Compound  Symmetry  System  lab value  Method  Remark  Result
CoTeSe2  P21/m  -  -  r2SCAN+rVV10  -  permittivity at 633 nm (ε1) 7.6; permittivity at 633 nm (ε2) 19
Li4InAsO6  C2  Mg on Li's site, site 2b at 0 0.82 0.5, in the growth that favours it most  -  r2SCAN with HSE06 band edges  -  formation energy with Fermi level in mid gap -0.21 eV
AgInTeS  I2_12_12_1, #24  -1% uniaxial strain along [100]  -  DFT-r2SCAN  -  longest distance from Te to its first shell of neighbours 2.814 Å; mean transverse strain 0.393 %
Ba11Nb6S28  P1, #1  -  -  r2SCAN+rVV10  -  mean Bader basin volume (Ba) 26.2 Å³; mean Bader basin volume (Nb) 11.9 Å³; mean Bader basin volume (S) 27.9 Å³
Ca3Zn2In  P4/mmm  -  -  DFT-r2SCAN  -  interband ε2 (3 eV) 6.3; interband ε2 (5 eV) 4.2
Ca4SbTe2I  I4/mmm, #139  -  -  r2SCAN+rVV10  -  distance to the next valence band 0.07 eV
NaHP2O6  C2/c, #15  -  -  DFT-HSE06  -  calculated band gap 7.35 eV
hcp Co  P63/mmc  -  longitudinal speed of sound = 5.732 km/s, transverse speed of sound = 3000 m/s, Debye temperature = 445 K (calorimetric, low-temperature limit)  vdW-DF-cx  -  longitudinal speed of sound 6.52 km/s; transverse speed of sound 3.56 km/s; Debye temperature 539 K
HfZrAl4  F-43m, #216  -  -  DFT-r2SCAN  -  superconducting temperature at other mu star (0.10) 0.00 K; superconducting temperature at other mu star (0.16) 0.00 K
Mg2PtGe  P2_1/m, #11  -  -  DFT-r2SCAN  -  states at the Fermi level 0.38 per eV per atom
Sm2CN2O2  P-3m1, #164  -  -  HSE12s  -  magnetic moment 1.43 μB per atom
Au3Mg4  I4/mmm, #139  -  -  DFT-PBEsol  -  bulk modulus 74 GPa
largely disordered Hf3Pt/amorphous ZrO2 interface  -  -  -  r2SCAN with HSE06 band edges  a learned potential made the glass; doubtful  hole barrier 4.291 eV
CsPu2Cl7  Cmmm, #65  -  -  r2SCAN+U  -  sizes of spin moments (with spin-orbit coupling, Pu) 4.55 μB
Ca2Rh3ZnGe4  P-4m2, #115  -  -  DFT-r2SCAN  -  interband ε2 (0.5 eV) 88; interband ε2 (0.75 eV) 55; interband ε2 (1 eV) 35; interband ε2 (1.25 eV) 26; interband ε2 (1.5 eV) 17; interband ε2 (2 eV) 8.2
PuGa3  R-3m, #166  -  -  DFT-r2SCAN  -  electrons per atom (filled shells, Pu 6d) 2.8; band centre from the Fermi level (filled shells, Pu 6d) -2.91 eV; electrons per atom (filled shells, Pu 5f) 5.3; band centre from the Fermi level (filled shells, Pu 5f) -0.97 eV; electrons per atom (filled shells, Ga 4s) 1.0; band centre from the Fermi level (filled shells, Ga 4s) -5.82 eV